compound, symmetry, method, result
Mo2Cs3Br9, "P6_3/mmc, hexagonal", r2SCAN+U+rVV10, per-axis rms displacement of Cs atoms from equilibrium at 0 K 0.052 angstrom; per-axis rms displacement of Mo atoms from equilibrium at 0 K 0.041 angstrom; per-axis rms displacement of Br atoms from equilibrium at 0 K 0.052 angstrom
Bi2AgO4, "P4/ncc, tetragonal", DFT-r2SCAN, per-axis rms displacement of Ag atoms from equilibrium at 0 K 0.037 angstrom; per-axis rms displacement of Bi atoms from equilibrium at 0 K 0.034 angstrom; per-axis rms displacement of O atoms from equilibrium at 0 K 0.061 angstrom
Rb2CuCl4 (rubidium tetrachlorocuprate(II)), "Cmce, orthorhombic", r2SCAN+rVV10, per-axis rms displacement of Rb atoms from equilibrium at 0 K 0.056 angstrom; per-axis rms displacement of Cu atoms from equilibrium at 0 K 0.050 angstrom; per-axis rms displacement of Cl atoms from equilibrium at 0 K 0.064 angstrom
Al4InCuSe8, "C2, monoclinic", DFT-r2SCAN, per-axis rms displacement of Cu atoms from equilibrium at 0 K 0.055 angstrom; per-axis rms displacement of In atoms from equilibrium at 0 K 0.041 angstrom; per-axis rms displacement of Al atoms from equilibrium at 0 K 0.053 angstrom; per-axis rms displacement of Se atoms from equilibrium at 0 K 0.044 angstrom